First-principles data

According to r2SCAN+rVV10, molybdenum(110) on Si-terminated A15-type trimolybdenum silicide (110) has an interfacial cleavage energy of 4.37 J m-2, a Wad (capped at 2γ_metal) of 4.37 J m-2, a contact angle of 73 degrees and an interfacial distance of 1.84 angstrom.